## Ca2RhIn3 (space group P6_3/mmc)
DFT (PBEsol) results
average volume per atom: 22.7 Å³ per atom

## CoFeBi2O8 (space group Cmmm), 3 GPa
r2SCAN meta-GGA results
average volume per atom: 11.5 Å³ per atom

## CdMgS2 (space group I-42d)
WC results
average volume per atom: 24.0 Å³ per atom

## Ca3CuN2O (space group P4/mmm)
r2SCAN meta-GGA results
average volume per atom: 14.9 Å³ per atom